DFT results

FeNbTe2 (Pmna) | r2SCAN+rVV10 | mass density: 7.11 g/cm³
a-Ta–Nb–Si–Zr–O (19.2 at.% Ta, 5.8 at.% Nb, 2 at.% Si, 2 at.% Zr and 70.8 at.% O) | r2SCAN+rVV10 (remark: a learned potential made the glass) | ρ: 6.084 g/cm³ | tensile modulus: 82.793 GPa | mean coordination of the cations: 5.522 | avg. bond length: 1.950 Å | ΔE_form: -3.012 eV per atom
a-Zr–Hf–Y–Ti–O (16.2 at.% Zr, 10 at.% Hf, 6.5 at.% Y, 1.7 at.% Ti and 65.6 at.% O) | r2SCAN+rVV10 (remark: a learned potential made the glass) | ρ: 6.622 g/cm³ | tensile modulus: 142.014 GPa | mean coordination of the cations: 6.585 | avg. bond length: 2.153 Å | ΔE_form: -3.711 eV per atom
Mg2ZnN2 (I4/mmm) | r2SCAN meta-GGA | mass density: 3.99 g/cm³ | E_compound − E_competing phases: 63 meV atom⁻¹ | atomization energy per atom: 3.51 eV per atom
hexagonal Sb2Te (P-3m1) | vdW-DF3-opt2 | mass density: 6.45 g/cm³ | total DOS at the Fermi energy: 0.06 per eV per atom
CuNiCr2O8 (C2/m) | r2SCAN+U | mass density: 4.20 g/cm³
MgNi3P2 (C2/m) | r2SCAN meta-GGA | mass density: 5.83 g/cm³ | E_compound − E_competing phases: -1 meV atom⁻¹ | atomization energy per atom: 4.35 eV per atom | total DOS at the Fermi energy: 0.43 per eV per atom
β-dimagnesium silicide | r2SCAN meta-GGA | mass density: 2.00 g/cm³ | E_compound − E_competing phases: -85 meV atom⁻¹ | atomization energy per atom: 2.90 eV per atom; vs experiment: density 1.998 g/cm³ (antifluorite)
amorphous Si73B27 oxynitride with 53% N | r2SCAN+rVV10 (remark: a learned potential made the glass) | ρ: 2.508 g/cm³ | tensile modulus: 131 GPa | mean coordination of the cations: 3.72 | avg. bond length: 1.636 Å | ΔE_form: -1.77 eV per atom
AuTaO4 (Imma) | r2SCAN meta-GGA | mass density: 8.25 g/cm³ | E_compound − E_competing phases: 100 meV atom⁻¹ | atomization energy per atom: 5.55 eV per atom
Ni2ZrO4 (Fd-3m) | r2SCAN+U | mass density: 5.70 g/cm³ | E_compound − E_competing phases: 128 meV atom⁻¹
amorphous In17Se83 | r2SCAN+rVV10 (remark: a learned potential made the glass) | ρ: 4.809 g/cm³ | tensile modulus: 19.786 GPa | mean coordination number ⟨r⟩: 2.692 | avg. bond length: 2.552 Å | ΔE_form: -0.170 eV per atom
SrMgSb (I4/mmm) | DFT (PBEsol) | mass density: 4.484 g/cm³ | mean NN distance: 3.167 Å | lattice parameter a: 4.562 Å | c-axis lattice parameter: 16.63 Å | average distance from the Sr site to its 9 nearest neighbors: 3.451 Å
FeSi-type ruthenium monosilicide | r2SCAN meta-GGA | mass density: 8.24 g/cm³ | E_compound − E_competing phases: -77 meV atom⁻¹ | atomization energy per atom: 6.14 eV per atom; vs experiment: density 8.3 g/cm³ (cubic, T^4)
LaGeTaO6 (P312) | r2SCAN meta-GGA | mass density: 6.80 g/cm³ | E_compound − E_competing phases: 37 meV atom⁻¹ | atomization energy per atom: 6.56 eV per atom
TaW4Al6 (Amm2) | r2SCAN meta-GGA | mass density: 10.61 g/cm³ | mean NN distance: 2.602 Å | lattice parameter a: 2.715 Å | b: 4.418 Å | c-axis lattice parameter: 28.14 Å | mean Ta–neighbor distance (13 nearest neighbors): 2.868 Å
AlGeTe2 (R-3m) | r2SCAN meta-GGA | mass density: 5.762 g/cm³ | mean NN distance: 2.923 Å | lattice parameter a: 4.148 Å | c-axis lattice parameter: 20.58 Å | average distance from the Al site to its 6 nearest neighbors: 2.899 Å
Mn5FeBi3Sb3 (R3) | r2SCAN meta-GGA | mass density: 8.14 g/cm³ | E_compound − E_competing phases: 69 meV atom⁻¹ | atomization energy per atom: 3.00 eV per atom | total DOS at the Fermi energy: 0.36 per eV per atom
a-Ta–Zr–Ba–O (18.6 at.% Ta, 9.9 at.% Zr, 2.5 at.% Ba and 68.9 at.% O) | r2SCAN+rVV10 (remark: a learned potential made the glass) | ρ: 7.13 g/cm³
BaLa2O2 (I4/mmm), no spin | r2SCAN meta-GGA | mass density: 4.26 g/cm³ | atomization energy per atom: 5.53 eV per atom | total DOS at the Fermi energy: 0.82 per eV per atom
Cs2SrCdSb2 (P-4m2) | HSE06 hybrid DFT | mass density: 4.673 g/cm³ | mean NN distance: 3.452 Å | lattice parameter a: 5.272 Å | c-axis lattice parameter: 9.070 Å | average distance from the Cs site to its 9 nearest neighbors: 4.078 Å
SrPt2O6 (P-31m) | r2SCAN meta-GGA | mass density: 7.49 g/cm³ | E_compound − E_competing phases: 52 meV atom⁻¹ | atomization energy per atom: 4.51 eV per atom | total DOS at the Fermi energy: 0.13 per eV per atom
amorphous Ta52Al25La23 oxide | r2SCAN+rVV10 (remark: a learned potential made the glass) | ρ: 6.597 g/cm³ | tensile modulus: 91.810 GPa | mean coordination of the cations: 5.765 | avg. bond length: 2.105 Å | ΔE_form: -3.265 eV per atom
Ti6Mo2Mn11 (P-6m2) | r2SCAN meta-GGA | mass density: 6.67 g/cm³ | atomization energy per atom: 4.04 eV per atom | total DOS at the Fermi energy: 0.69 per eV per atom